Zr2N (P42/mnm); r2SCAN meta-GGA; density 6.74 g/cm³; cohesive energy 6.77 eV/atom; states at Fermi level 0.435 per eV per atom
PrAuO3 (R-3c, no. 167); DFT (PBEsol); density 9.623 g/cm³; mean distance to the nearest neighbour 2.176 Å; lattice constant a 5.944 Å; lattice constant c 13.06 Å; mean distance from the Au site to its 6 nearest neighbours 2.163 Å
amorphous niobium titanium oxide (Ti/(Nb+Ti) = 0.42); r2SCAN+rVV10 (remark: a learned potential made the glass); density 4.178 g/cm³; Young's modulus 80.702 GPa; mean coordination of the cations 5.565; mean bond length 1.946 Å; formation energy -3.008 eV/atom
a-Te-Se-P-Ge (35 at.% Se, 15 at.% P and 5 at.% Ge, balance Te); r2SCAN+rVV10 (remark: a learned potential made the glass); density 4.82 g/cm³
EuAl (Pmmn, no. 59); r2SCAN meta-GGA; density 5.56 g/cm³; energy above competing phases -15 meV/atom; cohesive energy 3.28 eV/atom; states at Fermi level 0.78 per eV per atom
LaPd2Ga (R-3m, no. 166); r2SCAN meta-GGA; density 8.437 g/cm³; mean distance to the nearest neighbour 2.734 Å; lattice constant a 4.409 Å; lattice constant c 14.78 Å; mean distance from the Pd site to its 10 nearest neighbours 2.886 Å
chalcopyrite LiInS2 (I-42d); r2SCAN meta-GGA; density 3.38 g/cm³; energy above competing phases -62 meV/atom; cohesive energy 3.60 eV/atom; vs experiment: LiInS2 (orthorhombic, Pna21): density 3.54 g/cm³
Co4AlGe3 (R3, no. 146); DFT (PBEsol); density 8.43 g/cm³; energy above competing phases 17 meV/atom; states at Fermi level 0.72 per eV per atom
LiNbO2 (P-6m2, no. 187); r2SCAN meta-GGA; density 5.69 g/cm³; energy above competing phases 29 meV/atom; cohesive energy 6.00 eV/atom
Sc4ZrO (R-3m, no. 166); r2SCAN meta-GGA; density 4.01 g/cm³; energy above competing phases 37 meV/atom; cohesive energy 5.15 eV/atom; states at Fermi level 0.74 per eV per atom
amorphous aluminum silicon hafnium oxide (Si/(Al+Si+Hf) = 0.38, Hf/(Al+Si+Hf) = 0.14); r2SCAN+rVV10 (remark: a learned potential made the glass); density 3.651 g/cm³; Young's modulus 99.497 GPa; mean coordination of the cations 4.441; mean bond length 1.789 Å; formation energy -3.157 eV/atom
RhZn3 (I4/mmm); r2SCAN meta-GGA; density 9.22 g/cm³; energy above competing phases 22 meV/atom; cohesive energy 2.83 eV/atom; states at Fermi level 0.31 per eV per atom
Al2SiTe (I-42d, no. 122); r2SCAN meta-GGA; density 3.29 g/cm³; energy above competing phases 37 meV/atom; cohesive energy 3.73 eV/atom
Ra4Pt2Se (R-3m, no. 166); r2SCAN+rVV10; density 7.89 g/cm³; cohesive energy 4.13 eV/atom; states at Fermi level 0.244 per eV per atom
La2Al2Sn3 (C2/m, no. 12); r2SCAN meta-GGA; density 5.82 g/cm³; energy above competing phases 49 meV/atom; cohesive energy 4.10 eV/atom; states at Fermi level 0.56 per eV per atom
CuCo2Se3 (P2/m, no. 10); r2SCAN+rVV10; density 7.24 g/cm³; energy above competing phases 81 meV/atom; cohesive energy 3.95 eV/atom; states at Fermi level 0.24 per eV per atom
amorphous Si53Zr23Ca18Y6 oxynitride with 17% N; r2SCAN+rVV10 (remark: a learned potential made the glass); density 3.549 g/cm³; Young's modulus 99.864 GPa; mean coordination of the cations 5.009; mean bond length 2.007 Å; formation energy -2.909 eV/atom
Ta2MoO8 (Cmm2, no. 35); r2SCAN meta-GGA; density 6.380 g/cm³; mean distance to the nearest neighbour 1.879 Å; lattice constant a 3.792 Å; lattice constant b 20.65 Å; lattice constant c 3.895 Å; mean distance from the Ta site to its 5 nearest neighbours 1.950 Å
Sc2N (R-3m, no. 166); r2SCAN meta-GGA; density 3.60 g/cm³; energy above competing phases 49 meV/atom; cohesive energy 5.70 eV/atom; states at Fermi level 0.74 per eV per atom
RhTl3 (P42/mnm); r2SCAN meta-GGA; density 12.09 g/cm³; energy above competing phases 16 meV/atom; cohesive energy 2.92 eV/atom; states at Fermi level 0.603 per eV per atom
amorphous Ge34Sb23Te22Se21; r2SCAN+rVV10 (remark: a learned potential made the glass); density 5.434 g/cm³; Young's modulus 29.578 GPa; mean coordination 2.993; mean bond length 2.657 Å; formation energy -0.004 eV/atom
Dy5Ru2Te2 (Cmcm, no. 63); r2SCAN meta-GGA; density 9.11 g/cm³; energy above competing phases 43 meV/atom; states at Fermi level 0.74 per eV per atom
ZnSbO3F (Cm, no. 8); r2SCAN+rVV10; density 6.24 g/cm³; energy above competing phases 15 meV/atom; cohesive energy 4.21 eV/atom
Li2MgO2 (P42/nmc, no. 137); r2SCAN meta-GGA; density 2.41 g/cm³; energy above competing phases 94 meV/atom; cohesive energy 4.39 eV/atom
SnTaNbO6 (Cm, no. 8); r2SCAN meta-GGA; density 6.06 g/cm³
BaSbO3 (R-3, no. 148); r2SCAN meta-GGA; density 6.68 g/cm³
Cr2SiMoC4 (P3m1); r2SCAN meta-GGA; density 5.014 g/cm³; mean distance to the nearest neighbour 1.932 Å; lattice constant a 3.138 Å; lattice constant c 10.72 Å; mean distance from the Cr site to its 4 nearest neighbours 1.951 Å
VS (P63/mmc, no. 194); r2SCAN meta-GGA; density 4.40 g/cm³; energy above competing phases -101 meV/atom; cohesive energy 5.13 eV/atom; vs experiment: density 4.89 g/cm³ (hexagonal, theoretical density)
rock-salt NaCl; r2SCAN+rVV10; density 2.27 g/cm³; energy above competing phases -511 meV/atom; cohesive energy 3.37 eV/atom; vs experiment: density 2.15 g/cm³ (initial density of shock specimen), cohesive energy 153.2 kcal/mol
AuAs (P4/nmm, no. 129); rVV10; density 11.02 g/cm³; mean distance to the nearest neighbour 2.844 Å; lattice constant a 3.911 Å; lattice constant c 5.358 Å; mean distance from the Au site to its 4 nearest neighbours 2.765 Å
a-SiMgSrON (17.3 at.% Si, 16.4 at.% Mg, 10.6 at.% Sr, 44 at.% O and 11.7 at.% N); a learned potential; density 3.330 g/cm³; number density 74.751 atoms/nm³; mean coordination of the cations 4.976
ZrNiSn half-Heusler; r2SCAN meta-GGA; density 7.81 g/cm³; energy above competing phases -204 meV/atom; cohesive energy 5.29 eV/atom; vs experiment: density 7.81 g/cm³ (MgAgAs type, X-ray density, X-ray powder diffraction)